Simulation summary

At the MACE-MPA-0 (machine-learned potential) level, TiTaCo3Ir (space group R3m) shows a unit-cell volume (hexagonal axes, 18 atoms) of 241.0 Å³.
According to PBEsol, Li2CsAsI6 (space group R-3) has a unit-cell volume (hexagonal axes, 30 atoms) of 1232 Å³.
According to PBEsol, Ta5Mo3 (space group P4/mmm) has a unit-cell volume (Z = 1) of 132.9 Å³.
According to LDA, PbSrPBr (space group R3m) has a unit-cell volume (hexagonal axes, Z = 3) of 347.1 Å³.
At the RPBE level, YCl3 (space group C2/m) shows a unit-cell volume (16 atoms) of 637.8 Å³.
At the r2SCAN+rVV10 level, AlSiSe (space group R-3m) shows a unit-cell volume (hexagonal axes) of 421.4 Å³, a number of atoms in the cell of 18 and a volume per atom of 23.41 Å³.
According to r2SCAN+rVV10, MoPt2Se6 (space group C2/m) has a unit-cell volume (18 atoms) of 389.5 Å³ and a volume per atom of 21.64 Å³.
According to PBEsol, TeSO4 (space group Ima2) has a unit-cell volume of 356.1 Å³ and a number of atoms in the cell of 24.
According to r2SCAN, Zr7TaC4 (space group P3m1) has a unit-cell volume of 202.5 Å³, a number of formula units Z of 1 and a volume per atom of 16.87 Å³.
At the r2SCAN level, Ti3NbAl2C2 (space group P3m1) shows a unit-cell volume of 112.1 Å³ and a number of formula units Z of 1.
According to r2SCAN+rVV10, Cs2BaCaSb2 (space group Pccm) has a unit-cell volume of 564.1 Å³ and a number of formula units Z of 2.
At the r2SCAN level, YNi2ZnAl6 (space group P6/mmm) shows a unit-cell volume of 160.4 Å³ and a number of formula units Z of 1.
According to PBEsol, TaTi2C3 (space group P-6m2) has a unit-cell volume (12 atoms) of 146.4 Å³.
According to r2SCAN, YCu3Te3 (space group R-3) has a unit-cell volume (hexagonal axes) of 1003 Å³, a number of formula units Z of 6 and a volume per atom of 23.88 Å³.
According to SCAN, BaSr3H4As4 (space group Imm2) has a unit-cell volume of 590.1 Å³, a number of formula units Z of 2 and a volume per atom of 24.59 Å³.
According to r2SCAN, Lu2Ir3B6 (space group Cmmm) has a unit-cell volume (Z = 2) of 254.5 Å³.
According to r2SCAN, LaBiO2S (space group P2_1/m) has a unit-cell volume of 203.7 Å³ and a number of formula units Z of 2.
At the PBE level, In2GaAlSb3As (space group Cm) shows a unit-cell volume of 1008 Å³ and a number of formula units Z of 4.
At the PBE0 level, NaSbTe2 (space group R3m) shows a unit-cell volume (hexagonal axes) of 382.3 Å³ and a number of formula units Z of 3.
According to BEEF-vdW, Hg2Ag3 (space group C2/m) has a unit-cell volume (10 atoms) of 208.7 Å³ and a volume per atom of 20.87 Å³.
At the r2SCAN level, HfAu4In (space group C2/m) shows a unit-cell volume (12 atoms) of 224.9 Å³.
According to PET-OMat-S (machine-learned potential), CsKAgSb (space group Ama2) has a unit-cell volume of 641.5 Å³ and a number of atoms in the cell of 16.
According to PBEsol, Ba4Mg5La (space group P4/mmm) has a unit-cell volume (10 atoms) of 371.4 Å³.
At the r2SCAN level, La2Ni4ZnGe3 (space group P-4m2) shows a unit-cell volume (10 atoms) of 170.3 Å³.
According to r2SCAN, La3BiO7 (space group Cmcm) has a unit-cell volume (44 atoms) of 691.2 Å³.
At the PBEsol level, Ta5Mn2 (space group C2/m) shows a unit-cell volume (Z = 2) of 217.8 Å³.
According to r2SCAN, 1T-Sc2CCl2 has a unit-cell volume (Z = 1) of 93.70 Å³.
According to PBEsol, Ba2Ca2As2O (space group I4/mmm) has a unit-cell volume of 365.1 Å³, a number of atoms in the cell of 14 and a volume per atom of 26.08 Å³.
At the PBEsol level, InSc2N3 (space group I-4m2) shows a unit-cell volume (12 atoms) of 175.6 Å³.
At the r2SCAN level, Sn4SbP2 (space group R-3m) shows a unit-cell volume (hexagonal axes, Z = 3) of 531.4 Å³.
According to SevenNet-0 (machine-learned potential), IrCu (space group P-6m2) has a unit-cell volume of 27.13 Å³ and a number of atoms in the cell of 2.
According to r2SCAN, BaCa4Ag2 (space group P2_1/m) has a unit-cell volume of 500.5 Å³, a number of atoms in the cell of 14 and a volume per atom of 35.75 Å³.